DFT results

Within r2SCAN, LaRuZn$_{11}$ in #12 is found to have a volume of the conventional unit cell of 410.3 Å³ and a number of formula units Z of 2. Ta$_{2}$WB$_{6}$ in #166 was studied in AM05, where its unit cell volume (hexagonal axes, 27 atoms) equals 240.0 Å³. Within PET-MAD-S 1.6 (machine-learned potential), In4N3P in Cm is found to have a unit cell volume of 284.4 Å³, a number of atoms in the cell of 16 and a volume per atom of 17.78 Å³. Within r2SCAN, Sn$_{3}$Ge in #115 is found to have a unit-cell volume of 128.2 Å³, a number of formula units Z of 1 and a volume per atom of 32.05 Å³. Hf2VN3 in P-3m1 was studied in PBEsol, where its unit-cell volume equals 125.0 Å³ and its number of formula units Z equals 2. PbB2Se3S in C2 was studied in PBEsol, where its cell volume V (14 atoms) equals 291.8 Å³. Sr$_{2}$Au$_{3}$AlSi$_{4}$ in #115 was studied in SevenNet-l3i5 (machine-learned potential), where its unit cell volume equals 203.4 Å³ and its number of atoms in the cell equals 10. Within r2SCAN, Ba$_{2}$SrGe$_{2}$ in #15 is found to have a volume of the unit cell (Z = 4) of 745.0 Å³. Within HSEsol, Na$_{2}$BrI in #166 is found to have a volume of the unit cell (hexagonal axes) of 347.6 Å³ and a number of formula units Z of 3. NbNi2Si2 in Fmmm was studied in HSE06, where its cell volume V (20 atoms) equals 253.2 Å³ and its volume per atom equals 12.66 Å³. Within r2SCAN+rVV10, MnGaAlS$_{4}$ in #156 is found to have a unit cell volume (Z = 1) of 143.3 Å³. Within PBEsol, WMoO$_{6}$ in #99 is found to have a volume of the unit cell of 111.3 Å³ and a number of formula units Z of 1. BaSrTe$_{2}$ in #160 was studied in PET-MAD-S 1.6 (machine-learned potential), where its cell volume (hexagonal axes, 12 atoms) equals 487.5 Å³. Ga2AlNAs2 in P3m1 was studied in PBEsol, where its unit cell volume equals 111.8 Å³, its number of atoms in the cell equals 6 and its volume per atom equals 18.63 Å³. Within r2SCAN, La$_{3}$As$_{2}$S in #164 is found to have a unit cell volume of 170.2 Å³ and a number of atoms in the cell of 6. Within rev-vdW-DF2, TeI$_{4}$ in #141 is found to have a cell volume (80 atoms) of 3337 Å³. Within MACE-MPA-0 (machine-learned potential), Pd$_{6}$GeSi$_{2}$ in #189 is found to have a unit cell volume (Z = 1) of 133.5 Å³. Y3Ga in Cmmm was studied in SG4, where its volume of the unit cell (Z = 2) equals 215.6 Å³. CdTe in P42/mnm was studied in PET-OMat-S (machine-learned potential), where its conventional cell volume equals 306.6 Å³, its number of atoms in the cell equals 8 and its volume per atom equals 38.32 Å³. tetragonal Fe$_{2}$B was studied in BEEF-vdW, where its cell volume equals 109.9 Å³ and its number of formula units Z equals 4. Ti$_{2}$Ir$_{3}$RhSn$_{2}$ in #21 was studied in HSE06, where its conventional cell volume equals 248.0 Å³, its number of formula units Z equals 2 and its volume per atom equals 15.50 Å³. CeThAsTe$_{2}$ in #63 was studied in r2SCAN, where its unit cell volume (Z = 4) equals 654.0 Å³. TlCl in #225 was studied in PBE, where its cell volume V (8 atoms) equals 278.2 Å³ and its volume per atom equals 34.78 Å³. NdB6 in Pm-3m was studied in AM05, where its unit cell volume equals 69.30 Å³, its number of atoms in the cell equals 7 and its volume per atom equals 9.900 Å³. Within PBEsol, Pt2CuAu in Fm-3m is found to have a cell volume V of 236.5 Å³, a number of atoms in the cell of 16 and a volume per atom of 14.78 Å³. Within r2SCAN, Cd$_{2}$Si$_{2}$AsP$_{3}$ in #5 is found to have a unit cell volume (16 atoms) of 350.1 Å³. Rb$_{2}$CdF$_{2}$I$_{2}$ in #139 was studied in PBEsol+D3(BJ), where its cell volume equals 365.8 Å³ and its number of formula units Z equals 2. Within LDA, 6H-ZnS in P63mc is found to have a unit cell volume of 221.8 Å³ and a number of formula units Z of 6. Within r2SCAN, Nb$_{4}$SiC$_{3}$ in #194 is found to have a cell volume (Z = 2) of 201.3 Å³ and a volume per atom of 12.58 Å³. RbTa2O2Cl4 in Pmm2 was studied in r2SCAN+rVV10, where its unit-cell volume equals 198.7 Å³ and its number of atoms in the cell equals 9. gamma-Y$_{2}$Si$_{2}$O$_{7}$ in #14 was studied in MACE-MPA-0 (machine-learned potential), where its unit cell volume equals 292.9 Å³ and its number of atoms in the cell equals 22. Within r2SCAN, Cd$_{4}$Pb$_{2}$Se$_{3}$STe$_{2}$ in #5 is found to have a unit cell volume (24 atoms) of 807.4 Å³.